Computed values

SiO2(001) (I-42d)/CdUO4(010) heterointerface
functional: r2SCAN+rVV10 with HSE06 band edges
VBO (film relative to the substrate): -1.45 eV
CBO (film relative to the substrate): 2.87 eV

Na2B2Se7 (space group C2/c)
functional: r²SCAN
Fröhlich α (electrons): 2.74
electron polaron binding energy Ep: 42 meV
electron effective mass including polaronic renormalisation: 1.2 m_e
dimensionless Fröhlich hole–phonon coupling constant: 4.18
Eb (hole polaron): 64 meV
effective longitudinal optical phonon frequency: 15 meV

NaLi2TcO4 (space group I-42m)
functional: r²SCAN
abs(CQ) for Li: 0.229 MHz
highest-frequency Li NQR line: 0.114 MHz
electric field gradient Vzz at Tc: 3.32 ×10²¹ V/m²
η of the EFG at Tc: 0.05
abs(CQ) for Tc: 10.3 MHz
highest-frequency Tc NQR line: 1.72 MHz

AgNb4S8 (space group R3m)
functional: r2SCAN+rVV10
remark: metallic, and in good metals electrons carry most of the heat
B/G: 1.73
compressional wave velocity: 4.55 km s⁻¹
vt: 2.60 km s⁻¹
Debye-averaged speed of sound: 2.89 km s⁻¹
ΘD: 322 K
minimum phonon thermal conductivity: 0.76 W/(m·K)

magnesium zinc sulfide (MgZn3S4) (space group Amm2, No. 38)
functional: GGA-PBEsol
lowest q = 0 optical phonon frequency ν_opt (minus sign if imaginary): 31.59 1/cm
average κL at 300 K: 9.376 W/(m·K)
mean phonon thermal conductivity κph at 300 K, excluding phonon-isotope scattering: 9.668 W/(m·K)

AlSr3O4F (space group I4/mcm, No. 140), at 300 K
functional: r²SCAN
50% thermal conductivity accumulation frequency: 86 1/cm
90% thermal conductivity accumulation frequency: 386 1/cm

TiHf2GeO8 (space group Cmmm, No. 65), In replacing Ge (InGe), 1 in 4
functional: HSE
remark: doubtful: a missing or small moment may come from starting with too little spin, or none
computed largest energy gap near the Fermi level: 3.217 eV
computed ε(lowest unoccupied) − ε(highest occupied): 0.000 eV

potassium indium selenide (KInSe2) (space group C2/c, No. 15)
functional: r2SCAN+rVV10
energy above the convex hull: 13 meV atom⁻¹
cohesive energy of the solid: 3.34 eV/atom
mass density: 4.14 g/cm^3

Ir2PdZn8 (space group Immm)
functional: r²SCAN
unscreened Drude plasma energy: 5.06 eV
lowest of the three principal unscreened plasma energies: 3.47 eV
lowest plasmon energy: 14.42 eV
plasmonic quality factor −ε1/ε2 at 633 nm: 0.23
solar-weighted absorptance of an optically thick sample: 38 %
visible light transmittance of a 10 nm film: 26 %

intermetallic Fe5Co3 (space group P4/mmm, No. 123)
functional: r²SCAN
average net Bader charge per Fe atom: 0.15 e
average net Bader charge per Co atom: -0.26 e

AuSiAs (space group R-3, No. 148)
functional: HSE06+D3
computed Eg (direct): 1.27 eV
mass density: 7.87 g/cm^3
E_hull (compound itself excluded from the hull): 250 meV atom⁻¹

intermetallic Ag3Zn2Ga (space group Cmcm, No. 63)
functional: r²SCAN
interband imaginary permittivity ε″ at 3 eV: 6.9
interband imaginary permittivity ε″ at 5 eV: 3.1